* orthorhombic ErFe5P3 (Pnma): r2SCAN ΔHf -0.63 eV atom⁻¹
* monoclinic Cs2MnO4 (Cc): r2SCAN+U electron effective mass at 9° from the normal to the bc plane 4.9 mₑ, effective mass of electrons at an angle of 9° to the crystallographic c axis 36 mₑ